Simulation summary

r2SCAN gives hexagonal PdZrAs (P-62m) a unit cell volume (Z = 3) of 155.5 Å³ and a volume per atom of 17.28 Å³.
r2SCAN+rVV10 gives LiSr6CoTa4O18 (P-3) a cell volume V of 370.8 Å³ and a number of atoms in the cell of 30.